Simulation summary

crystal; space group; method; result
Ag2KGeF8; No. 2; r²SCAN shifted to the HSE06 gap; "optical absorption edge at 10 μm⁻¹ (direct transitions only) 1.39 eV; theoretical maximum power conversion efficiency of a 0.5 μm thick solar cell from direct absorption 23.2 %"
Fr2NaScBr6; Fm-3m; r²SCAN+rVV10 shifted to the HSE06 gap; "optical absorption edge at 10 μm⁻¹ (direct transitions only) 4.86 eV; direct absorption coefficient at 589 nm 0.00 per μm; theoretical maximum power conversion efficiency of a 0.5 μm thick solar cell from direct absorption 0.0 %"